Calculations on KScS2 (space group P63/mmc) with r2SCAN+rVV10 yield a cell volume of 181.3 Å³ and a number of atoms in the cell of 8.